At the r2SCAN+rVV10, harmonic, at constant volume level, chalcopyrite GaCuTe2 (I-42d, No. 122) shows a harmonic heat capacity at 298 K by r2SCAN of 95.6 J/(mol K).

At the r2SCAN+rVV10, harmonic, at constant volume level, gamma-SeO2 (Pmc21) shows a harmonic heat capacity at 298 K by r2SCAN of 56.4 J/(mol K). As measured, SeO2 (tetragonal, P42/mbc) has a heat capacity of 58.1 J/(mol K) (298.15 K).

According to r2SCAN, harmonic, at constant volume, CsCl-type CoFe has a harmonic heat capacity at 298 K by r2SCAN of 44.8 J/(mol K).

According to r2SCAN+rVV10, harmonic, at constant volume, Mg2CdSeS2 (Cmc21) has a harmonic heat capacity at 298 K by r2SCAN of 135.6 J/(mol K).

At the r2SCAN, harmonic, at constant volume level, MoBe4C3 (P63/mmc) (element: Mo) shows a harmonic heat capacity at 298 K by r2SCAN of 108.0 J/(mol K).

At the r2SCAN, harmonic, at constant volume level, MgGa2GeN4 (Pmn21) shows a harmonic heat capacity at 298 K by r2SCAN of 137.6 J/(mol K).

According to r2SCAN+rVV10, harmonic, at constant volume, PrTl3S3 (R-3, No. 148) has a harmonic heat capacity at 298 K by r2SCAN of 168.0 J/(mol K).

At the r2SCAN, harmonic, at constant volume level, SnNi3 (P6_3/mmc, No. 194) shows a harmonic heat capacity at 298 K by r2SCAN of 93.6 J/(mol K). In the lab, SnNi3 (P63/mmc) shows a heat capacity of 23.821 cal/(mol K) (298 K).

At the r2SCAN, harmonic, at constant volume level, Ag2Th (P6/mmm, No. 191) shows a harmonic heat capacity at 298 K by r2SCAN of 73.5 J/(mol K).

At the r2SCAN, harmonic, at constant volume level, Mg2Pt6B (Fm-3m) shows a harmonic heat capacity at 298 K by r2SCAN of 203.4 J/(mol K).

At the r2SCAN, harmonic, at constant volume level, Cu2CdGeTeSe3 (Cm) shows a harmonic heat capacity at 298 K by r2SCAN of 191.2 J/(mol K).

According to r2SCAN+rVV10, harmonic, at constant volume, Sn3BaS4 (Pm, No. 6) has a harmonic heat capacity at 298 K by r2SCAN of 189.6 J/(mol K).

According to r2SCAN, harmonic, at constant volume, Ba12Hf6Zr5TiO36 (Pmmm) has a harmonic heat capacity at 298 K by r2SCAN of 1248 J/(mol K).

According to r2SCAN, harmonic, at constant volume, Sc3LiO4 (Pm-3m, No. 221) has a harmonic heat capacity at 298 K by r2SCAN of 156.0 J/(mol K).

According to r2SCAN, harmonic, at constant volume, Al4RhLi3 (I4/mmm, No. 139) has a harmonic heat capacity at 298 K by r2SCAN of 166.4 J/(mol K).

According to r2SCAN, harmonic, at constant volume, SrAg (Cmcm) has a harmonic heat capacity at 298 K by r2SCAN of 49.2 J/(mol K).

According to r2SCAN, harmonic, at constant volume, ZrSb2 (I4/mcm, No. 140) has a harmonic heat capacity at 298 K by r2SCAN of 72.0 J/(mol K).

At the r2SCAN, harmonic, at constant volume level, MoO3 (P6_3/m, No. 176) shows a harmonic heat capacity at 298 K by r2SCAN of 72.0 J/(mol K). In experiments on MoO3 (orthorhombic, Pnma), the heat capacity is 75 J/(mol K) (298 K).

According to r2SCAN, harmonic, at constant volume, Nb2Ta4C5 (C2/m, No. 12) has a harmonic heat capacity at 298 K by r2SCAN of 204 J/(mol K).

According to r2SCAN+rVV10, harmonic, at constant volume, ZnGa3Ge2As3Te (P-3m1) has a harmonic heat capacity at 298 K by r2SCAN of 234 J/(mol K).

According to r2SCAN, harmonic, at constant volume, LaYTe3 (Pnma) has a harmonic heat capacity at 298 K by r2SCAN of 122.0 J/(mol K).

At the r2SCAN, harmonic, at constant volume level, PtY16Si11 (P-4, No. 81) shows a harmonic heat capacity at 298 K by r2SCAN of 652 J/(mol K).

At the r2SCAN, harmonic, at constant volume level, spinel In2ZnO4 (Fd-3m, No. 227) shows a harmonic heat capacity at 298 K by r2SCAN of 140.0 J/(mol K).

At the r2SCAN, harmonic, at constant volume level, SnAu2CdS4 (P2/c, No. 13) shows a harmonic heat capacity at 298 K by r2SCAN of 183.2 J/(mol K).